Simulation summary

r2SCAN+rVV10 run on Ru₂CaAs₂ in No. 139 finished: cell volume V = 178.6 Å³, number of atoms in the cell = 10
r2SCAN+U+rVV10 run on Sc₅Ni₂SbO₁₂ in No. 24 finished: cell volume V (Z = 4) = 919.2 Å³
DFT-r2SCAN run on Al₂Ga₂B₂Sb₃P₃ in No. 5 finished: cell volume V (Z = 2) = 501.1 Å³
r2SCAN+rVV10 run on Bi2O2S in Pnnm finished: cell volume V = 176.0 Å³, number of formula units Z = 2
DFT-PBE run on rocksalt NbC finished: cell volume V (Z = 4) = 89.81 Å³
r2SCAN+rVV10 run on PuLa₂Na₃Se₆ in No. 12 finished: cell volume V = 659.5 Å³, number of formula units Z = 2
DFT-r2SCAN run on Be₃Ta in No. 166 finished: cell volume V (hexagonal axes) = 373.7 Å³, number of formula units Z = 9, volume per atom = 10.38 Å³
DFT (LDA) run on Al₃NP₂ in No. 156 finished: cell volume V (Z = 1) = 99.08 Å³
DFT-PBEsol run on Mg₃SrSi₂ in No. 224 finished: cell volume V (12 atoms) = 305.4 Å³
DFT-r2SCAN run on TaTiLaO₆ in No. 9 finished: cell volume V (Z = 4) = 460.4 Å³
PET-OMAD-S (machine-learned potential) run on ordered In₀.₅Ga₀.₅Se in No. 160 finished: cell volume V (hexagonal axes, 12 atoms) = 271.6 Å³
r2SCAN+rVV10 run on MoZrSe₂Te₂ in No. 187 finished: cell volume V (Z = 1) = 150.8 Å³
DFT (LDA) run on LiAuSe in Cmcm (remark: doubtful: it relaxed to a cell whose proportions differ from the given one's by over 8%) finished: cell volume V (12 atoms) = 278.8 Å³, volume per atom = 23.24 Å³
rigid-ion Morse (force field) run on LiCrO2 in C2/m (remark: doubtful: it relaxed to a cell whose proportions differ from the given one's by over 8%) finished: cell volume V = 70.35 Å³, number of atoms in the cell = 8
r2SCAN+rVV10 run on SnAlInO₅ in No. 2 finished: cell volume V (32 atoms) = 390.1 Å³, volume per atom = 12.19 Å³
DFT-r2SCAN run on Nb₂TiCN₂ in No. 164 finished: cell volume V (6 atoms) = 63.14 Å³, volume per atom = 10.52 Å³
DFT-HSE06 run on LiAlS₂O₈ in No. 12 finished: cell volume V = 277.7 Å³, number of formula units Z = 2
WC run on YNaK₂Cl₆ in No. 148 finished: cell volume V (hexagonal axes) = 856.1 Å³, number of formula units Z = 3
HSE03 run on Rh₂Ca₂SiGeN₂ in No. 11 finished: cell volume V = 257.2 Å³, number of formula units Z = 2
DFT-PBEsol run on In₃Cu₅ in No. 187 finished: cell volume V (Z = 1) = 125.5 Å³, volume per atom = 15.68 Å³
DFT-PBEsol run on In2Ga2PSb3 in R-3m finished: cell volume V (hexagonal axes) = 563.4 Å³, number of formula units Z = 3, volume per atom = 23.47 Å³
GFN1-xTB (tight binding) run on 4H-SiC finished: cell volume V (8 atoms) = 90.36 Å³, volume per atom = 11.30 Å³
vdW-DF-cx run on GdNO₅H₂ in No. 4 finished: cell volume V (Z = 2) = 179.6 Å³, volume per atom = 9.980 Å³
rev-vdW-DF2 run on Sn₄SeS₃ in No. 6 finished: cell volume V = 202.2 Å³, number of formula units Z = 1
DFT-r2SCAN run on RuCuCo2Al4 in I4/mmm finished: cell volume V = 194.9 Å³, number of atoms in the cell = 16, volume per atom = 12.18 Å³
PET-OMAD-S+D3(BJ) (machine-learned potential) run on In3P2As in Imm2 finished: cell volume V = 306.5 Å³, number of formula units Z = 2
PBE+D3(BJ) run on GaB3N3P in Pmm2 finished: cell volume V (Z = 1) = 94.48 Å³
r2SCAN+rVV10 run on PbTeO3 in P21/m finished: cell volume V (Z = 2) = 168.2 Å³
MS0 run on GaIrBe₄ in No. 216 finished: cell volume V = 227.0 Å³, number of formula units Z = 4
PET-OMAD-S (machine-learned potential) run on Ba2Pd7Hg3O14 in C2/m finished: cell volume V (Z = 2) = 718.7 Å³, volume per atom = 13.82 Å³
r2SCAN+rVV10 run on Ni₂Co₅Mn in No. 139 finished: cell volume V = 175.5 Å³, number of formula units Z = 2
DFT-r2SCAN run on TaRuAs in F-43m finished: cell volume V (12 atoms) = 209.6 Å³, volume per atom = 17.47 Å³